Simulation summary

formula & space group & system & theory & remark & result & observed \\
\hline
cubic diamond (carbon) & - & hole carriers & r2SCAN + spin-orbit coupling & - & Seebeck coefficient at 600 K (doping 1e+18 per cm³) 614 μV/K; Seebeck coefficient at 600 K (doping 1e+19 per cm³) 416 μV/K; Seebeck coefficient at 600 K (doping 1e+20 per cm³) 224 μV/K; Seebeck coefficient at 600 K (doping 1e+21 per cm³) 74 μV/K & - \\
intermetallic Y$_{2}$IrAgGa$_{4}$ & No. 38 & - & r2SCAN & - & states at Fermi level with spin-orbit coupling 0.38 per eV per atom & - \\
rubidium thallium tin sulfide (RbTlSnS$_{2}$) & No. 12 & - & r2SCAN+rVV10 & - & energy above hull 75 meV/atom; cohesive energy 3.29 eV/atom; density 5.00 g/cm³; formation energy with spin-orbit coupling -0.707 eV/atom & - \\
CdTe$_{0.125}$S$_{0.875}$/MgSe, strained to InP (001) & - & - & HSE06 + spin-orbit coupling & - & electron barrier from the first layer into the second 1.234 eV; hole barrier from the first layer into the second 0.663 eV; theoretical first layer's gap 1.626 eV; theoretical second layer's gap 3.524 eV & - \\
C$_{17}$H$_{10}$BrNO$_{3}$ & No. 2 & - & r2SCAN+rVV10 & - & energy above hull 320 meV/atom; cohesive energy 5.38 eV/atom; density 1.82 g/cm³ & - \\
Si3CS8 & C2 & - & r2SCAN & - & density 1.995 g/cm³; mean distance to the nearest neighbour 2.008 Å; lattice constant a 8.062 Å; lattice constant b 14.07 Å; lattice constant c 5.547 Å; β of the conventional cell 111.1 ° & - \\
scandium indium aluminum nitride (ScInAlN$_{3}$) & No. 164 & - & PBEsol & - & lowest optical phonon at the zone centre (negative if imaginary) 84.02 cm⁻¹; mean lattice thermal conductivity at 300 K 8.551 W/(m K); lattice thermal conductivity across the c axis at 300 K 9.738 W/(m K); mean lattice thermal conductivity at 300 K with a single isotope of each element 8.556 W/(m K); mean electronic relative permittivity 8.671; long-wavelength refractive index (mean over directions) 2.945 & - \\
film of NiAs (10-11) on NaScO$_{2}$ (0001) & - & - & r2SCAN+rVV10 & this method failed a lab check: work of separation & work of separation 0.619 J/m² & - \\
cesium strontium tin bromide (Cs$_{2}$SrSnBr$_{6}$) & No. 123 & - & r2SCAN+rVV10 & - & electron mass (in the ab plane) 0.19 m_e; electron mass (along c) 25 m_e & - \\
MgCdSb2 & P212121 & - & r2SCAN & - & density 5.44 g/cm³; energy above competing phases 26 meV/atom; cohesive energy 2.21 eV/atom & - \\
intermetallic AuGaAl & No. 129 & - & r2SCAN & - & unscreened plasma energy of free electrons 7.56 eV; least unscreened plasma energy over polarisations 7.19 eV; lowest plasmon 15.17 eV; plasmonic quality −ε1/ε2 at 633 nm 0.57; sunlight absorbed by an opaque piece 29 %; daylight through a 10 nm film 35 % & - \\
Tl$_{3}$OAt & No. 194 & - & r2SCAN+rVV10 & - & field gradient Vzz (Tl) -20.4 ×10²¹ V/m²; field gradient's asymmetry (Tl) 0.90; field gradient Vzz (O) -0.84 ×10²¹ V/m²; field gradient's asymmetry (O) 0.00; quadrupole coupling size (O) 0.523 MHz; highest NQR line (O) 0.157 MHz & - \\
Sc2O2(SeO3) & P21/c & holes & HSE06 + spin-orbit coupling & The holes are so heavy that they may hop rather than move in bands, which the calculation assumes & highest power factor over relaxation time (300 K) 6.6 ×10¹⁰ W/(m K² s); highest power factor over relaxation time (600 K) 12 ×10¹⁰ W/(m K² s); highest power factor over relaxation time (900 K) 13 ×10¹⁰ W/(m K² s) & - \\
CeNF & No. 129 & at 600 K & r2SCAN & - & lattice thermal conductivity (a) 5.0 W/(m K); lattice thermal conductivity (b) 5.0 W/(m K); lattice thermal conductivity (c) 2.5 W/(m K) & - \\
Nb2Zn3Ga3 & Pmmm & - & r2SCAN & - & unscreened plasma energy of free electrons 5.14 eV; least unscreened plasma energy over polarisations 5.04 eV; lowest plasmon 15.88 eV; sunlight absorbed by an opaque piece 49 %; daylight through a 10 nm film 27 %; width of hyperbolic range 0.00 eV & - \\
Mg$_{4}$Sn$_{3}$Se$_{5}$Te$_{2}$ & No. 160 & - & r2SCAN & - & formation energy -0.9 eV/atom & - \\
Ca$_{2}$Mn$_{2}$Si$_{4}$O$_{11}$(OH)$_{4}$·2H$_{2}$O & No. 5 & - & r2SCAN+U & - & energy above hull 15 meV/atom; density 2.87 g/cm³ & Ca2Mn2Si4O11(OH)4(H2O)2 (ruizite): density 2.89 g/cm³ (calculated from X-ray cell) \\
lanthanum rhodium gallium boride (La$_{2}$Rh$_{5}$GaB$_{2}$) & No. 127 & - & r2SCAN & - & unscreened plasma energy of free electrons 3.98 eV; least unscreened plasma energy over polarisations 3.57 eV; lowest plasmon 12.99 eV; sunlight absorbed by an opaque piece 49 %; daylight through a 10 nm film 28 %; width of hyperbolic range 0.00 eV & - \\
gallium monophosphide (GaP) & - & - & a thermal average over PBEsol's bands (fitted to HSE06's, with spin-orbit coupling) & - & holes' conductivity mass on HSE06's bands 0.480 mₑ & - \\
rock-salt LaSe & Fm-3m & - & r2SCAN & - & phonon-limited resistivity at 300 K 23 μΩ cm & resistivity 50 μΩ cm (NaCl type) \\
ScNbSb & I4/mmm & - & r2SCAN+rVV10 & - & bulk modulus 115 GPa & - \\
sodium gold silicide (Na$_{2}$Au$_{3}$Si$_{2}$) & No. 12 & - & r2SCAN & - & resistivity times mean free path along worst axis 45.5 ×10⁻¹⁶ Ω m² & - \\
magnesium palladium phosphide (Mg$_{2}$Pd$_{5}$P$_{2}$) & No. 123 & - & r2SCAN & - & density of states within about 0.2 eV of the Fermi level 0.212 states/eV per atom & - \\
intermetallic La$_{2}$PdAu & No. 38 & - & r2SCAN & - & width of hyperbolic range 0.00 eV; mean interband ε2 from 800 to 2500 nm 28 & - \\
tantalum manganese iron germanide (TaMnFeGe) & No. 216 & hole carriers & HSE06 + spin-orbit coupling & - & Seebeck coefficient at 900 K (doping 1e+18 per cm³) 678 μV/K; Seebeck coefficient at 900 K (doping 1e+19 per cm³) 489 μV/K; Seebeck coefficient at 900 K (doping 1e+20 per cm³) 301 μV/K; Seebeck coefficient at 900 K (doping 1e+21 per cm³) 144 μV/K & - \\
NaWCl6 & C2/c & - & r2SCAN+U+rVV10 shifted to the HSE06 gap & - & theoretical onset above band gap 0.91 eV; onset of direct absorption at 10 per μm 2.49 eV; direct absorption at 589 nm 0.11 per μm; efficiency of an ideal solar cell 0.5 μm thick by direct absorption 13.5 % & - \\
zinc telluride (ZnTe) & - & - & r2SCAN+rVV10 with HSE06 band edges & - & p type limit above valence band -0.62 eV; n type limit below conduction band 0.52 eV & - \\
intermetallic La$_{2}$YIn & No. 123 & - & r2SCAN & - & states at the Fermi level 0.98 per eV per atom & - \\
HgTl2PbBr4 & C2/m & -0.5% biaxial strain in the (100) plane & MVS & - & hole mass (harmonic mean over directions) 0.468 m_e & - \\
R-3c Ga2O3(0001) on Fm-3m Ag(111) & - & - & r2SCAN+rVV10 & an idealized interface; this method failed its lab check & inverse interface capacitance with frozen ions -1.8 m²/F; added equivalent oxide thickness with frozen ions -0.6 Å & - \\
intermetallic Ti$_{3}$Sn & No. 63 & +1.12% shear strain between [100] and [010] & r2SCAN & - & density of states within about 0.2 eV of the Fermi level 0.893 states/eV per atom; energy relative to the unstrained cell 0.248 meV/atom; shear stress 0.396 GPa & - \\
Ba$_{3}$EuBr$_{4}$F$_{4}$ & No. 99 & - & r2SCAN+rVV10 & - & energy above hull 12 meV/atom; cohesive energy 4.97 eV/atom; density 5.54 g/cm³ & - \\